## Cu$_{16}$Hg$_8$AuSi$_7$Te$_{24}$S$_8$ [P1, #1]
r2SCAN+rVV10 results
net magnetic moment: 0.00 μB per formula unit

## ScRh3Co3Ge4 [P-6m2]
DFT (PBE) results
net moment per formula unit: 0.00 μB

## PdNiF2 [R-3m]
BLYP results
remark: other calculations of this phase find no net moment
magnetic moment: 1.74 μB per formula unit

## Ta$_2$S [I4/mmm, #139]
vdW-DF3-opt2 results
total spin moment per formula unit: 0.00 μB

## K2SiCl6 [Fm-3m]
r2SCAN+rVV10 results
magnetic moment: 0.00 μB/formula unit

## Cs$_2$KBiBr$_6$ [P$\bar{1}$, #2]
r2SCAN+rVV10 results
magnetic moment: 0.00 μB/formula unit

## Sr2BeSi3 [P3m1]
DFT (r2SCAN) results
net moment: 0.00 μB/formula unit

## Ni4Pt4Ga [I4/mmm]
DFT (r2SCAN) results
net magnetic moment: 3.66 μB/formula unit

## Co$_6$Ge$_2$B [Amm2, #38]
DFT (r2SCAN) results
net moment: 0.00 μB per formula unit

## Li$_2$MnO$_2$ [Immm, #71]
HSEsol results
remark: not the ground state; doubtful: the run may have ended in a false, metastable or unconverged electronic or spin state
net moment: 3.0 μB per formula unit

## MnGeP2 [I-42d]
r2SCAN+rVV10 results
remark: in its own antiferromagnetic order
magnetic moment: 0.00 μB/formula unit

## Tb$_2$C$_2$Te [C2/c, #15]
DFT (r2SCAN) results
remark: 4f moments left out
total spin moment: 0.00 μB/formula unit